DFT results

At the r²SCAN level, tetragonal CuPtYGe2 (I-4m2, #119) shows a width of the hyperbolic region of 0.00 eV and a mean imaginary part of the interband dielectric function from 800 to 2500 nm of 23.
At the r²SCAN level, tetragonal Au2Zr2Mg (P4/mbm, #127) shows a width of the hyperbolic region of 0.00 eV and a mean imaginary part of the interband dielectric function from 800 to 2500 nm of 39.
At the r²SCAN level, orthorhombic Au5Pd4 (Immm, #71) shows a width of the hyperbolic region of 0.00 eV and a mean imaginary part of the interband dielectric function from 800 to 2500 nm of 30.
According to r2SCAN+rVV10, IrBi4 (I41/a) has a width of the hyperbolic region of 0.00 eV and a mean imaginary part of the interband dielectric function from 800 to 2500 nm of 52.
According to r²SCAN, SrCaMgZn (P4mm) has a width of the hyperbolic region of 0.00 eV and a mean imaginary part of the interband dielectric function from 800 to 2500 nm of 23.
According to r²SCAN, orthorhombic Sn3Sc (Cmcm, #63) has a width of the hyperbolic region of 0.00 eV and a mean imaginary part of the interband dielectric function from 800 to 2500 nm of 56.
At the r²SCAN level, Ta3Nb4Mo (P4/mmm) shows a width of the hyperbolic region of 0.00 eV and a mean imaginary part of the interband dielectric function from 800 to 2500 nm of 17.
At the r²SCAN level, orthorhombic SnCu2Sr2 (Immm, #71) shows a width of the hyperbolic region of 0.00 eV and a mean imaginary part of the interband dielectric function from 800 to 2500 nm of 25.
According to r²SCAN, monoclinic Cu4Ba3Si2 (C2/m, #12) has a width of the hyperbolic region of 0.00 eV and a mean imaginary part of the interband dielectric function from 800 to 2500 nm of 23.
At the r²SCAN level, La2PdAgZn4 (Amm2) shows a width of the hyperbolic region of 0.00 eV and a mean imaginary part of the interband dielectric function from 800 to 2500 nm of 40.
At the r²SCAN level, tetragonal AlCuPdNi (I-4m2, #119) shows a width of the hyperbolic region of 0.00 eV and a mean imaginary part of the interband dielectric function from 800 to 2500 nm of 21.
According to r²SCAN, tetragonal Zn4Sr (I4/mmm, #139) has a width of the hyperbolic region of 0.00 eV and a mean imaginary part of the interband dielectric function from 800 to 2500 nm of 30.